{"compound": "Ba1 Ge2 Ra3", "space_group": "P21/m", "method": "HSE06", "calculated bandgap energy [eV]": 0.28}
{"compound": "C2 Si1 W1", "space_group": "R3m", "method": "PBEsol", "minimum optical phonon frequency ω_min at the Γ point (imaginary modes negative) [cm-1]": 133.2}
{"compound": "Br1 La1 Te1", "space_group": "P4/nmm", "method": "a learned potential, quasi-harmonic to first order, on a structure that the potential relaxed and DFT didn't", "orientationally averaged coefficient of linear thermal expansion α at 300 K from a machine-learned interatomic potential [×10⁻⁶ K⁻¹]": 13.5, "average linear CTE (300–1000 K, MLIP) [×10⁻⁶ K⁻¹]": 13.7, "MLIP-predicted mode-averaged Gruneisen parameter at T = 300 K": 1.79, "thermal pressure coefficient at 300 K from a machine-learning potential [MPa/K]": 2.42, "a-axis CTE at 300 K (MLIP) [×10⁻⁶ K⁻¹]": 13.7, "αb (300 K, MLIP) [×10⁻⁶ K⁻¹]": 13.7}
{"compound": "LiBe(BH4)H2", "space_group": "Cc", "method": "PBE", "volume [Å^3/atom]": 9.4}
{"compound": "Au1 K1 Na2 O2", "space_group": "Pnnm", "method": "r2SCAN", "net magnetization [μ_B/atom]": 0.00}
{"compound": "Ge1 Nb3 Te3", "space_group": "P63/m", "method": "r²SCAN+rVV10", "net magnetization [μ_B/atom]": 0.00}
{"compound": "Co2 O13 V4", "space_group": "C2/m", "method": "r²SCAN+U", "density [g/cm^3]": 4.21, "E_compound − E_competing phases [meV per atom]": 49}
{"compound": "(PCl3)(BrCl)", "space_group": "P1", "method": "r²SCAN+D4", "density [g/cm^3]": 2.19, "E_compound − E_competing phases [meV per atom]": 144}
{"compound": "AgCuPt", "space_group": "F-43m", "method": "PBEsol", "minimum optical phonon frequency ω_min at the Γ point (imaginary modes negative) [cm-1]": 142.4, "electron MFP at 300 K [nm]": 28.35}
{"compound": "Sr1 Zn5", "space_group": "P6/mmm", "system": "on the lattice of LaZn5", "method": "PBEsol", "electronic density of states near the Fermi level (within about 0.2 eV) [states/eV per atom]": 0.358, "directionally averaged bare plasma frequency [eV]": 5.985, "free-carrier plasma energy in the ab plane [eV]": 5.702, "Drude plasma frequency for light polarized along c [eV]": 6.514, "product of resistivity and electron mean free path, averaged over directions [10⁻¹⁶ Ω m²]": 12.37, "ab-plane ρ × λ [10⁻¹⁶ Ω m²]": 13.13}
{"compound": "Na1 Os2 Si2", "space_group": "I4/mmm", "method": "r2SCAN", "net magnetization [μ_B/atom]": 0.00}
{"compound": "As1 B1 In1 P1", "space_group": "Pmm2", "method": "PBEsol", "calculated bandgap energy [eV]": 0.00}
{"compound": "C2 Mo1 V1", "space_group": "P-3m1", "method": "PBEsol", "electronic density of states near the Fermi level (within about 0.2 eV) [states/eV per atom]": 0.721, "Fermi-surface average of vF [10⁵ m/s]": 3.144, "Hill-averaged shear modulus GH [GPa]": 201.4, "Hill Young's modulus EH [GPa]": 502.4, "stiffness matrix element C11 [GPa]": 521.2, "stiffness matrix element C12 [GPa]": 156.7}
{"compound": "Br2 Ca3 S2", "space_group": "I4/mmm", "method": "vdW-DF-cx", "net magnetization [μ_B/atom]": 0.00}
{"compound": "zinc blende cobalt(II) selenide", "method": "r2SCAN", "density [g/cm^3]": 5.44, "cohesive energy [eV per atom]": 3.93, "lab value": "CoSe (P63/mmc): cohesive energy 721 kJ/mol (heats of formation); CoSe (hexagonal, P63/mmc): density 7.65 g/cm³ (298 K)"}
{"compound": "LiI", "space_group": "Fm-3m", "system": "+0.75% biaxial strain in the (001) plane", "method": "PBEsol", "minimum optical phonon frequency ω_min at the Γ point (imaginary modes negative) [cm-1]": 145.7}